Within r2SCAN+rVV10, trigonal Ge15Se2 in P-3m1 is found to have a total magnetic moment of 0.00 μB/formula unit.

orthorhombic BaTaNbO6 in Pmc21 was studied in PBEsol, where its net moment equals 0.00 μB/formula unit.

rhombohedral FeBr3 in R-3 was studied in PBE, where its total spin moment equals 0.00 μB per formula unit.

Within r2SCAN, orthorhombic Sr2Bi2MnO6 in Imm2 is found to have a total spin moment per formula unit of 0.00 μB.

Within r2SCAN, hexagonal Cs2TcO3F3 in P63mc is found to have a total spin moment of 0.00 μB per formula unit.

Within r2SCAN, trigonal CoAg in P3m1 (remark: another spin order may be lower) is found to have a total magnetic moment of 1.85 μB per formula unit.

monoclinic MgNi2O3 in C2/m was studied in HSE06 (remark: doubtful: two programs disagree under PBEsol; another spin order may be lower), where its total magnetic moment per formula unit equals 4.00 μB.

rhombohedral Ag2Au3In in R32 was studied in r2SCAN, where its net moment per formula unit equals 0.00 μB.